Calculated properties

KBr(100)/Ag2ZnSiS4(010) heterojunction, coincidence cell 2 by r2SCAN+rVV10 with HSE06 band edges → valence offset (film less substrate) -0.819 eV, conduction offset (film less substrate) 1.72 eV
SnPbSeTe (space group Pmc2_1) by rVV10 → lattice constant a 4.523 Å, lattice constant b 4.561 Å, lattice constant c 12.54 Å, density 6.837 g/cm³, mean distance to the nearest neighbour 2.905 Å
Tl4Bi3SbSe8 (space group R-3m) by r2SCAN+rVV10 → energy of formation -0.47 eV per atom
BaAu2Zn2In (space group P-3m1) by r2SCAN → nearest neighbours (Au–Zn) 2.61 Å, nearest neighbours (Zn–In) 2.99 Å, nearest neighbours (Ba–Au) 3.56 Å
BaPdCu2Ga4 (space group R-3m) by r2SCAN → reflectance (450 nm) 45 %, reflectance (550 nm) 54 %, reflectance (633 nm) 58 %, reflectance (650 nm) 59 %
V2GeN (space group P6_3/mmc), neutral v_N center, N-rich by r2SCAN → defect formation energy 2.94 eV
Cu2MgSn3S8 (space group R-3m) by r2SCAN shifted to the HSE06 gap → refractive index at long wavelengths 2.84, electronic permittivity 8.09, refractive index at 589 nm 3.33, birefringence at long wavelengths 0.015, birefringence at 589 nm 0.038, onset of direct absorption at 1 per μm 1.53 eV
WRhPt4 (space group Pmmm) by r2SCAN → field gradient Vzz (W) 6.62 ×10²¹ V/m², field gradient Vzz (Rh) -2.04 ×10²¹ V/m², field gradient's asymmetry (Rh) 0.10
hexagonal NbN(10-10) on a Sc2Te3(001) substrate by r2SCAN+rVV10 → shortest distance across 2.27 Å, interface dipole 0.32 eV
AgCrO2 (silver chromium dioxide) (space group P2/c) by r2SCAN+U → energy above hull 0.0 meV/atom, density 6.66 g/cm³ [experiment: AgCrO2 (delafossite type, R-3m): density = 6.63 g/cm³]
NiPd3 (space group Pnnm) by r2SCAN with spin–orbit coupling → orbital moments (spins along b, Ni) 0.068 μB, orbital moments (spins along a, Ni) 0.066 μB
TlSnAsSe3 (space group P21/m) by r2SCAN+rVV10 → energy of formation -0.31 eV per atom
MgGa2S2Te2 (space group C2) by BEEF-vdW → energy of formation -0.72 eV per atom
Ni3AgCuGa3 (space group Pmm2), at 8 GPa by PET-MAD-S 1.6 (machine-learned potential) → volume 12.3 Å³ per atom
La2Au3As3 (space group P6_3/mcm) by r2SCAN+rVV10 → nearest neighbours (Au–As) 2.52 Å, nearest neighbours (La–As) 3.25 Å
Ba3Ti3O8 (space group P-1) by r2SCAN+U shifted to the HSE06 gap → refractive index at long wavelengths 2.58, electronic permittivity 6.67, refractive index at 589 nm 2.34, birefringence at long wavelengths 0.391, birefringence at 589 nm 1.130, onset of direct absorption at 1 per μm 1.29 eV
Ba2Ni(BO3)2 (space group C2/m) by HSE06 → sizes of the largest moments within atomic spheres (Ni) 1.76 μB
Ca2ZnSb2 (space group Ibam), at 300 K by r2SCAN+rVV10 → lattice thermal conductivity 2.1 W/(m K), isotopically pure lattice thermal conductivity 2.1 W/(m K), lattice thermal conductivity in 100 nm grains 1.3 W/(m K), lattice thermal diffusivity 1.4 mm²/s, isochoric heat capacity 1.43 MJ/(m³ K), heat capacity weighted anharmonic linewidth percent of frequency 2.2
ordered YSe0.75S0.25 (space group I4/mmm), spin-orbit: if heavy by isotropic Eliashberg theory in r2SCAN → superconducting temperature by isotropic Eliashberg theory 6.7 K
CdYAsSe (space group R3m) by r2SCAN → density 4.679 g/cm³, mean distance to the nearest neighbour 2.678 Å, lattice constant a 4.472 Å, lattice constant c 21.84 Å, mean distance from the Y site to its 4 nearest neighbours 2.755 Å
SrTi2O5 (space group Cmcm) by r2SCAN → rms displacement along one axis at 0 K (Sr) 0.044 Å, rms displacement along one axis at 0 K (Ti) 0.042 Å, rms displacement along one axis at 0 K (O) 0.057 Å
Ba2Zn3Sn (space group Pmm2) by PBEsol → lowest optical phonon at the zone centre (negative if imaginary) 53.23 cm⁻¹, electron-phonon coupling constant λ 0.485, electrons' mean free path at 300 K 4.359 nm
Cd31TeSe24S8 (space group Cm) by HSEsol → density 5.49 g/cm³
Y3RuAl3Sn2 (space group P-62m) by r2SCAN → field gradient Vzz (Y) 2.80 ×10²¹ V/m², field gradient's asymmetry (Y) 0.59, field gradient Vzz (Ru) 0.08 ×10²¹ V/m², field gradient's asymmetry (Ru) 0.00, quadrupole coupling size (Ru) 0.936 MHz, highest NQR line (Ru) 0.281 MHz